At the SevenNet-l3i5 (machine-learned potential) level, hexagonal Cu₁₀HfSr (P6/mmm, #191) shows a volume of the unit cell of 178.0 Å³ and a number of atoms in the cell of 12. According to PBE, cubic NbO₆Rb₂Ta (Fm3̄m, #225) has a volume of the unit cell (40 atoms) of 539.1 Å³. According to PET-OMat-S (machine-learned potential), Pb2MnCdO4 (P4/mmm) (remark: doubtful: it relaxed to a cell whose proportions differ from the given one's by over 8%) has a volume of the unit cell of 136.4 Å³ and a number of formula units Z of 1. According to PBE, cubic AgLiMg₂ (Fm3̄m, #225) has a volume of the unit cell (16 atoms) of 297.9 Å³. At the WC level, orthorhombic MoTa (Cmmm, #65) shows a volume of the unit cell (Z = 2) of 65.91 Å³. At the PBE level, Sr2MnVO6 (P4/mmm) shows a volume of the unit cell (10 atoms) of 115.0 Å³ and a volume per atom of 11.50 Å³. At the r2SCAN+rVV10 level, rhombohedral BeP₂Rb₄ (R3̄m, #166) shows a volume of the unit cell (hexagonal axes, Z = 3) of 743.2 Å³. At the r²SCAN level, monoclinic Co₃Sc₂Ti (P2/m, #10) (remark: doubtful) shows a volume of the unit cell of 88.25 Å³ and a number of formula units Z of 1. According to vdW-DF3-opt1, tetragonal AuLa₂Sb (P4/mmm, #123) has a volume of the unit cell of 111.4 Å³ and a number of atoms in the cell of 4. According to HSE06+D3(BJ), triclinic C₂₀H₁₄F₄O₄ (P1̄, #2) has a volume of the unit cell (42 atoms) of 431.2 Å³. At the r2SCAN+U level, CaCo2O4 (Pnma) shows a volume of the unit cell of 261.5 Å³ and a number of formula units Z of 4. At the SevenNet-l3i5 (machine-learned potential) level, tetragonal AgSc₂Zr₂ (I4/mmm, #139) shows a volume of the unit cell (10 atoms) of 223.8 Å³ and a volume per atom of 22.38 Å³.